Computed values

Calculations on Hf2Pd (I4/mmm, no. 139) with r²SCAN yield a resistivity–mean free path product in the basal plane of 11.98 10⁻¹⁶ Ω m² and a ρλ along the c-axis of 12.39 10⁻¹⁶ Ω m².
Calculations on AlTi (P63/mmc) with PBEsol yield a ρ × λ (directional average) of 8.007 10⁻¹⁶ Ω m², a resistivity–mean free path product in the basal plane of 6.968 10⁻¹⁶ Ω m², a ρλ along the c-axis of 11.41 10⁻¹⁶ Ω m², a Poisson's ratio (Voigt–Reuss–Hill average) of 0.323, a longitudinal wave speed c_L in a polycrystal of 6.685 km/s and a transverse wave speed c_T in a polycrystalline solid of 3.420 km/s. Experiment gives AlTi (γ, P4/mmm) a Poisson's ratio of 0.238.
Calculations on CaLa2Ir2 (Cmmm, no. 65) with r2SCAN+rVV10 yield a max. atomic moment of 0.04 Bohr magnetons, a J_s of 0.03 T, a spin polarization ratio at the Fermi energy (absolute value) of 15 % and an energy advantage of parallel spin alignment over the best alternative arrangement of 10 meV per magnetic atom.
With HSE06, we obtain for KLi2Bi (Fm-3m, no. 225) a calculated smallest direct band-gap energy E_g,dir of 1.28 eV.
With PBEsol, we obtain for InAs at a strain of +2% a formation energy relative to the binaries of 0.0 meV atom⁻¹.
Calculations on sodium monouranate (Na2UO4) (Pbam, no. 55) (temperature: 300) with Boltzmann equation in PET-OMat, on a structure that the potential relaxed and DFT didn't yield a ratio of coherences' conductivity κ_C to total lattice thermal conductivity at room temperature (Boltzmann equation, machine-learned force field) of 10 %, a proportion of heat-carrying phonon scattering due to 4-phonon interactions at room temperature (Peierls-Boltzmann equation, machine-learning force field) of 15 % and a phonon MFP at 50% of cumulative κ_L at room temperature from the Boltzmann transport equation with an MLIP of 5.9 nm.
Calculations on K2AuAs (Cmcm, no. 63) with HSE06 yield a ΔH_f of -0.56 eV atom⁻¹.
Calculations on Ti2HfCN2 (P3m1, no. 156) with r²SCAN yield a density of states N(E) averaged over approximately E_F ± 0.2 eV of 0.355 states/eV per atom.